Calculated properties

Q: What does rev-vdW-DF2 give for triclinic SnSi<sub>3</sub>Bi<sub>4</sub>S<sub>4</sub> [P1]?
A: The unit cell volume is 337.5 Å³, the number of formula units Z is 1 and the volume per atom is 28.12 Å³.

Task: estimate the r²SCAN result for cubic ScNi [Pm-3m].
Answer: unit cell volume 31.14 Å³, number of atoms in the cell 2 and volume per atom 15.57 Å³